When LuAuGe (P63mc) is calculated with DFT-PBEsol, the unit cell volume (Z = 2) is 117.5 Å³.
We ran DFT (r2SCAN) on Li6NCl3 (I4/m) and found that its unit cell volume (20 atoms) is 309.1 Å³ and its volume per atom is 15.45 Å³.